First-principles data

r2SCAN+rVV10 predicts that FeMnCsSe$_{3}$ (C222$_{1}$) has a net magnetisation of 0.00 μB per formula unit.
DFT (r2SCAN) predicts that Pd$_{5}$YSb (P4/mmm) has a net magnetisation of 0.00 μB per formula unit.
DFT (r2SCAN) predicts that MgSc3CO3 (Pm-3m) has a net magnetisation of 0.00 μB per formula unit.
DFT (r2SCAN) predicts that MgSnN2 (Pna21) has a net magnetisation of 0.00 μB per formula unit.
r2SCAN+U predicts that Mo$_{12}$TiIn$_{11}$O$_{48}$ (P1) has a net magnetisation of 13.00 μB per formula unit.
DFT (PBEsol) predicts that AuY$_{2}$Ge (Amm2) has a net magnetisation of 0.00 μB per formula unit.
r2SCAN+rVV10 predicts that C6O2F4 (P21/c) has a net magnetisation of 0.00 μB per formula unit.
r2SCAN+U gives MgVP4O12 (C2/c) a net magnetisation of 3.00 μB per formula unit.